DFT results

1. TlPbPmBr6 [P-31c]: r²SCAN+rVV10 (remark: 4f levels left out) E_above_hull 62 meV/atom, density 5.06 g/cm^3, formation enthalpy with spin-orbit coupling -1.440 eV atom⁻¹
2. orthorhombic carbon diselenide [#64], at 4.5 GPa: r²SCAN+D3(BJ) lowest optical-branch frequency at the BZ center (negative for an imaginary mode) 56.55 1/cm